Rb2MnCl6 (Fm-3m) was studied in r²SCAN+U+rVV10, where its rms displacement along one axis at 0 K (Rb) equals 0.055 Å, its rms displacement along one axis at 0 K (Mn) equals 0.045 Å and its rms displacement along one axis at 0 K (Cl) equals 0.062 Å.
Within DFT-HSE06, Ti2Cr (Cmcm) (+2.4% strain applied along the [010] axis) is found to have a lowest optical phonon at the zone centre (negative if imaginary) of 98.61 cm⁻¹.
Within r²SCAN+rVV10, Li2W4O8I3Br7 (P-1) (temperature: 300) is found to have a lattice thermal conductivity in its best direction at 300 K by the Boltzmann equation in r2SCAN of 4.04 W/(m K), a mean lattice thermal conductivity with one isotope of each element at 300 K by the Boltzmann equation in r2SCAN of 2.27 W/(m K), a share of the heat-carrying phonons' scattering that is by four-phonon collisions at 300 K by the Boltzmann equation in r2SCAN of 19.0 % and a free path beyond which half of the heat is carried at 300 K by the Boltzmann equation in r2SCAN of 5.8 nm.
BaMgMnTe3 (Cmcm) (at 300 K) was studied in r²SCAN+rVV10, where its lattice thermal conductivity equals 1.1 W/(m K), its isotopically pure lattice thermal conductivity equals 1.1 W/(m K), its lattice thermal conductivity in 100 nm grains equals 0.88 W/(m K), its lattice thermal diffusivity equals 0.84 mm²/s, its isochoric heat capacity equals 1.30 MJ/(m³ K) and its heat capacity weighted anharmonic linewidth percent of frequency equals 4.6.
Within DFT-r2SCAN, V6AuGe (Pm-3) is found to have a sizes of spin moments (with spin-orbit coupling, V) of 1.09 μB.
Zn2BeO3 (Imm2) (calculated at 300 K) was studied in DFT-r2SCAN, where its median free path (heat carriers) equals 79 nm, its median speed (heat carriers) equals 3.4 km/s and its median lifetime (heat carriers) equals 20 ps.
A praseodymium atom occupying a bismuth lattice site (Pr(Bi)) in Cs5BiMo4O16 (C2/c) (growth conditions giving the lowest defect formation energy) was studied in r²SCAN with HSE06 band edges (remark: further charges may be stable), where its formation energy with Fermi level at valence band top (charge 0) equals 0.20 eV.
RhGaS (Pmn2_1) (+2% strain applied along the [010] axis) was studied in DFT-HSE06, where its lowest optical phonon at the zone centre (negative if imaginary) equals 84.81 cm⁻¹.